Computed values

## HfZrS4 [Cmmm]
SevenNet-0 (machine-learned potential) results
volume of the unit cell (12 atoms): 279.2 Å³

## NiAs-type AlP [P63/mmc, no. 194]
DFT-PBEsol results
volume of the unit cell: 63.58 Å³
number of atoms in the cell: 4

## InAl3AsPSb2 [Cm]
hybrid DFT (HSE06) results
volume of the unit cell (16 atoms): 424.8 Å³

## Au7Ni2 [P-31m]
DFT (r2SCAN) results
volume of the unit cell: 144.8 Å³
number of formula units Z: 1
volume per atom: 16.09 Å³